{"compound": "cubic Li2AuGe", "space_group": "F-43m", "method": "r2SCAN", "mean Bader charge (Li) [e]": 0.86, "mean Bader charge (Au) [e]": -1.32, "mean Bader charge (Ge) [e]": -0.41}
{"compound": "monoclinic Y3Al4Sn2", "space_group": "C2/m", "method": "r2SCAN", "mean Bader charge (Y) [e]": 1.54, "mean Bader charge (Sn) [e]": -2.23}
{"compound": "monoclinic AsPO4", "space_group": "P21/m", "method": "r²SCAN+rVV10", "mean Bader charge (As) [e]": 1.99, "mean Bader charge (P) [e]": 3.88, "mean Bader charge (O) [e]": -1.47}
{"compound": "triclinic Cr4Rh7Pt", "space_group": "P-1", "method": "r2SCAN", "mean Bader charge (Cr) [e]": 0.86, "mean Bader charge (Rh) [e]": -0.41, "mean Bader charge (Pt) [e]": -0.54}
{"compound": "C17H11Cl3N2O3", "space_group": "P-1", "method": "r²SCAN+rVV10", "mean Bader charge (C) [e]": 0.30, "mean Bader charge (H) [e]": 0.15, "mean Bader charge (O) [e]": -1.19, "mean Bader charge (N) [e]": -1.29, "mean Bader charge (Cl) [e]": -0.20}
{"compound": "tetragonal SrPtZn6", "space_group": "P4/mmm", "method": "r2SCAN", "mean Bader charge (Sr) [e]": 1.37, "mean Bader charge (Pt) [e]": -1.15, "mean Bader charge (Zn) [e]": -0.04}
{"compound": "Gd2O2(CO3)", "space_group": "Ama2", "method": "r2SCAN", "mean Bader charge (Gd) [e]": 2.19, "mean Bader charge (C) [e]": 2.37, "mean Bader charge (O) [e]": -1.35}
{"compound": "monoclinic K2Co(HPO3)2·2H2O", "space_group": "C2/m", "method": "r²SCAN+U", "mean Bader charge (K) [e]": 0.88, "mean Bader charge (Co) [e]": 1.48, "mean Bader charge (H) [e]": 0.21, "mean Bader charge (P) [e]": 3.67, "mean Bader charge (O) [e]": -1.48}
{"compound": "orthorhombic K3BrF2", "space_group": "Immm", "method": "r²SCAN+rVV10", "mean Bader charge (K) [e]": 0.86, "mean Bader charge (Br) [e]": -0.83, "mean Bader charge (F) [e]": -0.87}
{"compound": "Cs2PdSeS", "space_group": "Imm2", "method": "r²SCAN+rVV10", "mean Bader charge (Cs) [e]": 0.76, "mean Bader charge (Pd) [e]": 0.14, "mean Bader charge (Se) [e]": -0.77, "mean Bader charge (S) [e]": -0.89}
{"compound": "tetragonal YMg2Ga", "space_group": "P4/mmm", "method": "r2SCAN", "mean Bader charge (Y) [e]": 1.28, "mean Bader charge (Mg) [e]": 0.55, "mean Bader charge (Ga) [e]": -2.39}
{"compound": "triclinic C12H17N3O2", "space_group": "P-1", "method": "r²SCAN+rVV10", "mean Bader charge (C) [e]": 0.35, "mean Bader charge (H) [e]": 0.14, "mean Bader charge (O) [e]": -1.25, "mean Bader charge (N) [e]": -1.33}
{"compound": "hexagonal Ta4GaC3", "space_group": "P63/mmc", "method": "r2SCAN", "mean Bader charge (Ta) [e]": 1.66, "mean Bader charge (Ga) [e]": -0.67, "mean Bader charge (C) [e]": -2.00}
{"compound": "LaNiAl9", "space_group": "P63/mmc", "method": "r2SCAN", "mean Bader charge (La) [e]": 1.33, "mean Bader charge (Ni) [e]": -4.19, "mean Bader charge (Al) [e]": 0.32}
{"compound": "ScHfPd4Ga2", "space_group": "P-6m2", "method": "r2SCAN", "mean Bader charge (Sc) [e]": 1.68, "mean Bader charge (Hf) [e]": 1.84, "mean Bader charge (Pd) [e]": -1.03, "mean Bader charge (Ga) [e]": 0.31}
{"compound": "Ba6Sb2PSe", "space_group": "P21/c", "method": "r²SCAN+rVV10", "mean Bader charge (Ba) [e]": 1.23, "mean Bader charge (Sb) [e]": -1.98, "mean Bader charge (P) [e]": -1.94, "mean Bader charge (Se) [e]": -1.51}
{"compound": "α-Gd2NCl3", "method": "r2SCAN", "mean Bader charge (Gd) [e]": 2.01, "mean Bader charge (N) [e]": -1.71, "mean Bader charge (Cl) [e]": -0.77}
{"compound": "K2GaI3", "space_group": "Immm", "method": "r²SCAN+rVV10", "mean Bader charge (K) [e]": 0.82, "mean Bader charge (Ga) [e]": 0.58, "mean Bader charge (I) [e]": -0.74}
{"compound": "orthorhombic ordered CuGa0.5Al0.5", "space_group": "Pmmn", "method": "r2SCAN", "mean Bader charge (Cu) [e]": -0.52, "mean Bader charge (Ga) [e]": -0.37, "mean Bader charge (Al) [e]": 1.42}
{"compound": "orthorhombic MoPt2GeSi2", "space_group": "Pmc21", "method": "r2SCAN", "mean Bader charge (Mo) [e]": 0.42, "mean Bader charge (Pt) [e]": -1.10, "mean Bader charge (Ge) [e]": 0.29, "mean Bader charge (Si) [e]": 0.74}
{"compound": "monoclinic Sn5S2Br6", "space_group": "C2/m", "method": "r²SCAN+rVV10", "mean Bader charge (Sn) [e]": 1.15, "mean Bader charge (S) [e]": -1.00, "mean Bader charge (Br) [e]": -0.63}
{"compound": "K2Np2PuSe6", "space_group": "C2/m", "method": "r²SCAN+rVV10", "mean Bader charge (K) [e]": 0.81, "mean Bader charge (Np) [e]": 1.84, "mean Bader charge (Pu) [e]": 1.77, "mean Bader charge (Se) [e]": -1.18}
{"compound": "Sc3HfAl8", "space_group": "P3m1", "method": "r2SCAN", "mean Bader charge (Sc) [e]": 1.37, "mean Bader charge (Hf) [e]": 0.86, "mean Bader charge (Al) [e]": -0.62}
{"compound": "triclinic AlC3N3Cl6", "space_group": "P-1", "method": "r²SCAN+rVV10", "mean Bader charge (Al) [e]": 2.47, "mean Bader charge (C) [e]": 1.34, "mean Bader charge (N) [e]": -1.29, "mean Bader charge (Cl) [e]": -0.44}